Q: What does r2SCAN meta-GGA give for Ti3Hf2C4 (C2/m)?
A: The resistivity times mean free path along worst axis is 38.7 ×10⁻¹⁶ Ω m².